* C3H12BN [#14]: r2SCAN+rVV10 formation energy -0.2 eV per atom
* Ca2CuZnO4 [P4/mmm]: HSE06 formation energy -1.7 eV per atom
* cubic K2TeBr6: r2SCAN+rVV10 formation energy -1.1 eV per atom
* Co1 F9 Mg2 Tl3 [#164]: r2SCAN+U formation energy -2.8 eV per atom
* Be2 Pd1 S3 [#115]: HSE06 formation energy -1.0 eV per atom
* Ba3 Si2 Zn3 [#63]: r2SCAN formation energy -0.3 eV per atom
* Ag1 Cu1 F6 Ru1 [#102]: r2SCAN formation energy -1.6 eV per atom
* Fe3 W4 [#191]: r2SCAN formation energy 0.2 eV per atom
* Mg2 Sb1 Te6 Tl3 [#12]: r2SCAN+rVV10 formation energy -0.5 eV per atom
* Am1 Cs2 S3 [#12]: r2SCAN+rVV10 formation energy -1.5 eV per atom
* C4 O1 Ti5 [#71]: SevenNet-l3i5 (machine-learned potential) formation energy -1.3 eV per atom
* Ge1 Mg3 O8 Zn3 [#12]: r2SCAN-L (remark: doubtful: it includes the strain energy of another functional's geometry) formation energy -2.1 eV per atom
* H6 K2 Sn1 [#164]: r2SCAN+D3(BJ) formation energy -0.1 eV per atom
* Ag1 H2 K1 [#160]: RPA@r2SCAN formation energy 0.3 eV per atom
* Ir1 La3 O6 [#14]: HSE06 formation energy -2.7 eV per atom
* Al4 Cu2 La1 Si1 [#25]: r2SCAN formation energy -0.4 eV per atom